Calculated properties

[r²SCAN] UTa2NbC4 in R-3m: unit cell volume (hexagonal axes) = 287.5 Å³, number of atoms in the cell = 24
[r²SCAN] cubic Al₃Rh₄Fe in Im3̄m, #229: unit cell volume = 212.0 Å³, number of formula units Z = 2
[HSE06] monoclinic ordered Ta₀.₇₅Nb₀.₂₅Al in Pm, #6: unit cell volume = 132.9 Å³, number of atoms in the cell = 8
[LDA] monoclinic Pb₄GeSn₃ in P2, #3: unit cell volume = 286.2 Å³, number of formula units Z = 1, volume per atom = 35.78 Å³
[optB86b-vdW] cubic Nd₂Zr₂O₇ (neodymium zirconate) in Fd3̄m, #227: unit cell volume (Z = 8) = 1225 Å³
[r²SCAN] tetragonal Ca₄Si₃B₁₈ in I4̄m2, #119: unit cell volume (50 atoms) = 585.5 Å³, volume per atom = 11.71 Å³
[r²SCAN] NaZrS2 in R-3m: unit cell volume (hexagonal axes, 12 atoms) = 237.6 Å³
[PBEsol] hexagonal lanthanum bromide: unit cell volume = 242.0 Å³, number of atoms in the cell = 8
[HSE06] trigonal Cu₂CaS₂ in P3̄m1, #164: unit cell volume (5 atoms) = 87.35 Å³
[SevenNet-l3i5 (machine-learned potential)] monoclinic Cd₂Zn₂MgO₅ in Cm, #8: unit cell volume = 280.6 Å³, number of formula units Z = 2
[N12] tetragonal SnNbHf in I4/mmm, #139: unit cell volume (Z = 4) = 243.1 Å³
[r²SCAN-L] CdHgZn4Te6 in P3m1: unit cell volume = 374.4 Å³, number of formula units Z = 1, volume per atom = 31.20 Å³